DFT results

[DFT (r2SCAN)] Al1 Pt1 U1 [P-62m]: Al 3p orbital occupancy per atom = 2.0, Al 3p-band center vs. EF (occupied states) = -3.08 eV
[r²SCAN+rVV10] Ba4PdP2 [I-42d]: second-order elastic constant C11 = 72.3 GPa, second-order elastic constant C12 = 16.0 GPa, second-order elastic constant C13 = 15.9 GPa, second-order elastic constant C33 = 66.7 GPa, second-order elastic constant C44 = 15.6 GPa, second-order elastic constant C66 = 13.6 GPa
[r²SCAN+rVV10] As1 Sb2 Se2 [C2/m]: energy above the convex hull = 0.0 meV atom⁻¹, cohesive energy (E_coh) = 3.01 eV atom⁻¹, D_calc = 5.95 g/cm³, energy of formation including the spin-orbit interaction = -0.194 eV atom⁻¹
[r²SCAN+rVV10] interface between Rh(111) and In2O3(110) (bixbyite type) (remark: this method failed a lab check: a work of adhesion's change between two substrates): W_sep = 1.87 J m-2, work of adhesion Wad (at most 2γ_metal) = 1.87 J m-2, Young–Dupré contact angle = 107 °
[r²SCAN+rVV10] AlSe [C2/m]: mean net atomic charge of Se from Bader analysis = -1.50 e
[PET-OMAD-S (machine-learned potential)] Cd4SnS3Se2 [Imm2]: shear modulus (VRH average) = 30.15 GPa, Young's modulus (Voigt–Reuss–Hill average) = 79.02 GPa, isotropic Poisson ratio (VRH) = 0.310, vL (polycrystal) = 4.148 km/s, transverse wave speed cT in a polycrystalline solid = 2.175 km/s, elastic Debye temperature θD = 260.8 K
[DFT (r2SCAN)] Nb1 Ni5 Sn5 Zr4 [R3m]: reflectance at 450 nm = 49 %, reflectance at 550 nm = 51 %, reflectance at 633 nm = 52 %, reflectance at 650 nm = 52 %
[DFT (r2SCAN)] YMn3B2 [P6/mmm]: σ_abs/V for a small spherical nanoparticle in water at λ = 400–700 nm = 16 μm²/μm³, σ_abs/V for a small spherical nanoparticle in water at λ = 700–1350 nm = 6.0 μm²/μm³
[r²SCAN+rVV10] Cl6 Li2 Se1 [R-3]: highest-frequency Cl NQR line = 20.4 MHz
[r²SCAN's bands fitted to HSE06's (with spin-orbit coupling)] Al1 In2 Sb3 [I-4m2]: E_CBM − E_VBM of the bands used (HSE06+SOC) = 0.70 eV
[DFT (r2SCAN)] Cu2 Rh3 Sr1 [P6/mmm]: Vzz at the Sr nucleus = 1.84 ×10²¹ V/m², EFG asymmetry parameter η at the Sr site = 0.00, magnitude of e²qQ/h at the Sr site = 13.6 MHz, highest-frequency Sr NQR line = 2.26 MHz, Vzz at the Rh nucleus = 1.96 ×10²¹ V/m², EFG asymmetry parameter η at the Rh site = 0.84
[DFT (r2SCAN)] Ir1 Pd2 Rh5 [I4/mmm]: NN Rh–Ir separation = 2.66 Å, Rh–Rh nearest-neighbor distance = 2.66 Å, Pd–Pd nearest-neighbor distance = 2.71 Å